DFT results

europium fluorochloride (EuClF) in P4/nmm, tetragonal by DFT (r2SCAN) → vibrational entropy (50 K) 11.1 J/(mol K), vibrational entropy (100 K) 34.5 J/(mol K), vibrational entropy (200 K) 73.8 J/(mol K), vibrational entropy (298 K) 101.1 J/(mol K), vibrational entropy (600 K) 151.5 J/(mol K), vibrational entropy (1000 K) 189.3 J/(mol K)
Ba6Ru2ON6 in R-3, rhombohedral by DFT (r2SCAN) → energy above hull 0.0 meV/atom, cohesive energy 4.70 eV/atom, states at Fermi level 0.33 per eV per atom, unenhanced Sommerfeld coefficient 11.6 mJ/(mol K²), density 5.79 g/cm³
K2Cu3US5 in Cmcm, orthorhombic by DFT (r2SCAN) → energy above hull 0.0 meV/atom, cohesive energy 4.22 eV/atom, states at Fermi level 0.30 per eV per atom, unenhanced Sommerfeld coefficient 7.7 mJ/(mol K²), density 4.58 g/cm³, formation energy with spin-orbit coupling -1.168 eV/atom
YMg6Cu6 in Immm by DFT (r2SCAN) → energy above hull 53 meV/atom, cohesive energy 3.00 eV/atom, states at Fermi level 0.43 per eV per atom, unenhanced Sommerfeld coefficient 13.1 mJ/(mol K²), density 4.77 g/cm³